Computed values

Formula & Space group & Case & Theory & Result \\
\hline
BaPdAs & P-6m2 & - & r2SCAN+rVV10 & reflectance (450 nm) 40 %; reflectance (550 nm) 51 %; reflectance (633 nm) 46 %; reflectance (650 nm) 42 % \\
V5ZnAl4 & P4/mmm & - & DFT-r2SCAN & log moment slope with log volume 3.20; hydrostatic bulk modulus 114 GPa \\
LiMgRhH6 & F-43m & - & DFT-r2SCAN & formation energy -0.41 eV per atom \\
C9H12N2O4 & Cc & - & r2SCAN+rVV10 shifted to the HSE06 gap & onset of direct absorption at 1 per μm 6.15 eV; calculated onset above band gap 0.05 eV; onset of direct absorption at 10 per μm 6.43 eV; direct absorption at 589 nm 0.00 per μm; efficiency of an ideal solar cell 0.5 μm thick by direct absorption 0.0 % \\
Pm-3m RbAu(110) on Pnma LaBO3(011) & - & - & r2SCAN+rVV10 & work of separation 0.91 J/m²; shortest distance across 2.83 Å; interface dipole 0.45 eV \\
Nb5Si4 & P63/mcm & - & DFT-r2SCAN & width of hyperbolic range 0.00 eV; mean interband ε2 from 800 to 2500 nm 46 \\
Y2IrO5 & C2/c & - & DFT-r2SCAN & largest atomic moment 0.44 μB; magnetisation 0.00 T; lead of parallel spins over the best other order -2 meV per magnetic atom \\
LiGeP & R3m & - & PET-OMat-S (machine-learned potential) & shear modulus (Hill average) 33.57 GPa; Young's modulus (Hill average) 76.20 GPa; elastic constant C11 112.6 GPa; elastic constant C12 18.52 GPa; elastic constant C13 6.19 GPa; elastic constant C33 51.64 GPa \\
Ti4IrRh & P4/mmm & - & MACE-MPA-0 (machine-learned potential) & elastic constant C44 92.07 GPa; Poisson's ratio (Hill average) 0.330; longitudinal speed of sound in a polycrystal 5.959 km/s; transverse speed of sound in a polycrystal 2.999 km/s; elastic Debye temperature 403.0 K \\
Pd8B2As & C2/m & - & DFT-r2SCAN & colour CIELAB (L*) 76; colour CIELAB (a*) 1; colour CIELAB (b*) 1; colour CIELAB (C*) 1 \\
PF3 (phosphorus trifluoride) & P63 & at 4 GPa & optB88-vdW & calculated smallest direct gap 5.847 eV \\
Cs2AgClF8 & Immm & - & DFT-r2SCAN & energy above hull 11 meV/atom; cohesive energy 2.78 eV/atom; density 4.23 g/cm³ \\